When HfTiRh [I4mm] is calculated with r2SCAN meta-GGA, the imaginary part of the interband dielectric function at 3 eV is 14 and the imaginary part of the interband dielectric function at 5 eV is 9.8.
When TaP2 [C2/m] is calculated with r2SCAN meta-GGA, the imaginary part of the interband dielectric function at 0.5 eV is 15, the imaginary part of the interband dielectric function at 0.75 eV is 14, the imaginary part of the interband dielectric function at 1 eV is 14, the imaginary part of the interband dielectric function at 1.25 eV is 12, the imaginary part of the interband dielectric function at 1.5 eV is 12 and the imaginary part of the interband dielectric function at 2 eV is 14.
We ran r2SCAN meta-GGA on ZrV2Mo [Immm] and found that its imaginary part of the interband dielectric function at 0.5 eV is 99, its imaginary part of the interband dielectric function at 0.75 eV is 54, its imaginary part of the interband dielectric function at 1 eV is 35, its imaginary part of the interband dielectric function at 1.25 eV is 25, its imaginary part of the interband dielectric function at 1.5 eV is 29 and its imaginary part of the interband dielectric function at 2 eV is 27.
We ran r2SCAN meta-GGA on SrYMg2 [P4/mmm] and found that its imaginary part of the interband dielectric function at 0.5 eV is 53, its imaginary part of the interband dielectric function at 0.75 eV is 29, its imaginary part of the interband dielectric function at 1 eV is 18, its imaginary part of the interband dielectric function at 1.25 eV is 17, its imaginary part of the interband dielectric function at 1.5 eV is 16 and its imaginary part of the interband dielectric function at 2 eV is 11.
When Ti3PdN [I4/mcm] is calculated with r2SCAN meta-GGA, the imaginary part of the interband dielectric function at 3 eV is 15 and the imaginary part of the interband dielectric function at 5 eV is 9.5.
When Sc4RhIr2 [R-3m] is calculated with r2SCAN meta-GGA, the imaginary part of the interband dielectric function at 0.5 eV is 31, the imaginary part of the interband dielectric function at 0.75 eV is 28, the imaginary part of the interband dielectric function at 1 eV is 33, the imaginary part of the interband dielectric function at 1.25 eV is 30, the imaginary part of the interband dielectric function at 1.5 eV is 30 and the imaginary part of the interband dielectric function at 2 eV is 20.
We ran r2SCAN meta-GGA on Pt4AgZn5 [P4/mmm] and found that its imaginary part of the interband dielectric function at 3 eV is 9.6 and its imaginary part of the interband dielectric function at 5 eV is 6.2.
When Sc3GeN [Cmcm] is calculated with r2SCAN meta-GGA, the imaginary part of the interband dielectric function at 3 eV is 11 and the imaginary part of the interband dielectric function at 5 eV is 9.6.
When BaTa2As2 [I4/mmm] is calculated with r2SCAN meta-GGA, the imaginary part of the interband dielectric function at 3 eV is 12 and the imaginary part of the interband dielectric function at 5 eV is 7.8.
When La2Cu4ZnAl3 [P-4m2] is calculated with r2SCAN meta-GGA, the imaginary part of the interband dielectric function at 0.5 eV is 84, the imaginary part of the interband dielectric function at 0.75 eV is 51, the imaginary part of the interband dielectric function at 1 eV is 34, the imaginary part of the interband dielectric function at 1.25 eV is 26, the imaginary part of the interband dielectric function at 1.5 eV is 18 and the imaginary part of the interband dielectric function at 2 eV is 10.
When NdPdSn [P-62m] is calculated with r2SCAN meta-GGA, the imaginary part of the interband dielectric function at 0.5 eV is 15, the imaginary part of the interband dielectric function at 0.75 eV is 18, the imaginary part of the interband dielectric function at 1 eV is 30, the imaginary part of the interband dielectric function at 1.25 eV is 32, the imaginary part of the interband dielectric function at 1.5 eV is 32 and the imaginary part of the interband dielectric function at 2 eV is 18.
When Ni2HfAl [P63/mmc] is calculated with r2SCAN meta-GGA, the imaginary part of the interband dielectric function at 3 eV is 17 and the imaginary part of the interband dielectric function at 5 eV is 8.5.
When BaSrBiMgO6 [F-43m] is calculated with r2SCAN meta-GGA, the imaginary part of the interband dielectric function at 0.5 eV is 11, the imaginary part of the interband dielectric function at 0.75 eV is 3.2, the imaginary part of the interband dielectric function at 1 eV is 2.3, the imaginary part of the interband dielectric function at 1.25 eV is 0.91, the imaginary part of the interband dielectric function at 1.5 eV is 0.41 and the imaginary part of the interband dielectric function at 2 eV is 0.15.
We ran r2SCAN meta-GGA on ScGe [Cmcm] and found that its imaginary part of the interband dielectric function at 0.5 eV is 11, its imaginary part of the interband dielectric function at 0.75 eV is 21, its imaginary part of the interband dielectric function at 1 eV is 30, its imaginary part of the interband dielectric function at 1.25 eV is 17, its imaginary part of the interband dielectric function at 1.5 eV is 14 and its imaginary part of the interband dielectric function at 2 eV is 12.
When MgCo4Sn6 [I-42m] is calculated with r2SCAN meta-GGA, the imaginary part of the interband dielectric function at 0.5 eV is 24, the imaginary part of the interband dielectric function at 0.75 eV is 13, the imaginary part of the interband dielectric function at 1 eV is 15, the imaginary part of the interband dielectric function at 1.25 eV is 16, the imaginary part of the interband dielectric function at 1.5 eV is 16 and the imaginary part of the interband dielectric function at 2 eV is 19.
We ran r2SCAN meta-GGA on Ta2V3Ru [R-3m] and found that its imaginary part of the interband dielectric function at 3 eV is 21 and its imaginary part of the interband dielectric function at 5 eV is 16.
When Y2IrAs [Amm2] is calculated with r2SCAN meta-GGA, the imaginary part of the interband dielectric function at 3 eV is 15 and the imaginary part of the interband dielectric function at 5 eV is 8.9.
When YMg2CBi [P4/mmm] is calculated with r2SCAN meta-GGA, the imaginary part of the interband dielectric function at 0.5 eV is 5.7, the imaginary part of the interband dielectric function at 0.75 eV is 3.8, the imaginary part of the interband dielectric function at 1 eV is 6.3, the imaginary part of the interband dielectric function at 1.25 eV is 9.0, the imaginary part of the interband dielectric function at 1.5 eV is 12 and the imaginary part of the interband dielectric function at 2 eV is 19.
When Nb2GaN [P63/mmc] is calculated with r2SCAN meta-GGA, the imaginary part of the interband dielectric function at 0.5 eV is 24, the imaginary part of the interband dielectric function at 0.75 eV is 34, the imaginary part of the interband dielectric function at 1 eV is 26, the imaginary part of the interband dielectric function at 1.25 eV is 26, the imaginary part of the interband dielectric function at 1.5 eV is 24 and the imaginary part of the interband dielectric function at 2 eV is 33.
We ran r2SCAN meta-GGA on HfWCr4 [F-43m] and found that its imaginary part of the interband dielectric function at 0.5 eV is 51, its imaginary part of the interband dielectric function at 0.75 eV is 30, its imaginary part of the interband dielectric function at 1 eV is 24, its imaginary part of the interband dielectric function at 1.25 eV is 28, its imaginary part of the interband dielectric function at 1.5 eV is 38 and its imaginary part of the interband dielectric function at 2 eV is 48.
We ran r2SCAN meta-GGA on HfPt2Zn3 [P6/mmm] and found that its imaginary part of the interband dielectric function at 0.5 eV is 45, its imaginary part of the interband dielectric function at 0.75 eV is 17, its imaginary part of the interband dielectric function at 1 eV is 21, its imaginary part of the interband dielectric function at 1.25 eV is 24, its imaginary part of the interband dielectric function at 1.5 eV is 24 and its imaginary part of the interband dielectric function at 2 eV is 14.
We ran r2SCAN meta-GGA on La3Mg2Ag4 [C2/m] and found that its imaginary part of the interband dielectric function at 0.5 eV is 95, its imaginary part of the interband dielectric function at 0.75 eV is 66, its imaginary part of the interband dielectric function at 1 eV is 45, its imaginary part of the interband dielectric function at 1.25 eV is 34, its imaginary part of the interband dielectric function at 1.5 eV is 23 and its imaginary part of the interband dielectric function at 2 eV is 11.
When BaNiSn [Pnma] is calculated with r2SCAN meta-GGA, the imaginary part of the interband dielectric function at 3 eV is 7.8 and the imaginary part of the interband dielectric function at 5 eV is 6.3.
When Ca4MgZn [P4/mmm] is calculated with r2SCAN meta-GGA, the imaginary part of the interband dielectric function at 0.5 eV is 57, the imaginary part of the interband dielectric function at 0.75 eV is 27, the imaginary part of the interband dielectric function at 1 eV is 19, the imaginary part of the interband dielectric function at 1.25 eV is 16, the imaginary part of the interband dielectric function at 1.5 eV is 11 and the imaginary part of the interband dielectric function at 2 eV is 3.8.
We ran r2SCAN meta-GGA on Ba2Sn3 [Cmce] and found that its imaginary part of the interband dielectric function at 0.5 eV is 44, its imaginary part of the interband dielectric function at 0.75 eV is 27, its imaginary part of the interband dielectric function at 1 eV is 18, its imaginary part of the interband dielectric function at 1.25 eV is 14, its imaginary part of the interband dielectric function at 1.5 eV is 16 and its imaginary part of the interband dielectric function at 2 eV is 17.
We ran r2SCAN meta-GGA on YVB4 [Pbam] and found that its imaginary part of the interband dielectric function at 0.5 eV is 37, its imaginary part of the interband dielectric function at 0.75 eV is 29, its imaginary part of the interband dielectric function at 1 eV is 27, its imaginary part of the interband dielectric function at 1.25 eV is 24, its imaginary part of the interband dielectric function at 1.5 eV is 19 and its imaginary part of the interband dielectric function at 2 eV is 17.
When Y3PdIn3Ge2 [P-62m] is calculated with r2SCAN meta-GGA, the imaginary part of the interband dielectric function at 3 eV is 17 and the imaginary part of the interband dielectric function at 5 eV is 6.9.
When Sc5PtGa4 [P4/mmm] is calculated with r2SCAN meta-GGA, the imaginary part of the interband dielectric function at 3 eV is 14 and the imaginary part of the interband dielectric function at 5 eV is 10.
We ran r2SCAN meta-GGA on LaRh2Ga9 [P6/mmm] and found that its imaginary part of the interband dielectric function at 3 eV is 17 and its imaginary part of the interband dielectric function at 5 eV is 8.7.
When BaMgAu5Si2 [P4/mmm] is calculated with r2SCAN meta-GGA, the imaginary part of the interband dielectric function at 0.5 eV is 38, the imaginary part of the interband dielectric function at 0.75 eV is 21, the imaginary part of the interband dielectric function at 1 eV is 21, the imaginary part of the interband dielectric function at 1.25 eV is 21, the imaginary part of the interband dielectric function at 1.5 eV is 29 and the imaginary part of the interband dielectric function at 2 eV is 14.
We ran r2SCAN meta-GGA on Zr2Ru [P4/mmm] and found that its imaginary part of the interband dielectric function at 0.5 eV is 64, its imaginary part of the interband dielectric function at 0.75 eV is 54, its imaginary part of the interband dielectric function at 1 eV is 33, its imaginary part of the interband dielectric function at 1.25 eV is 37, its imaginary part of the interband dielectric function at 1.5 eV is 35 and its imaginary part of the interband dielectric function at 2 eV is 23.
We ran r2SCAN meta-GGA on ZrPt9Ga2 [P4/mmm] and found that its imaginary part of the interband dielectric function at 3 eV is 19 and its imaginary part of the interband dielectric function at 5 eV is 9.4.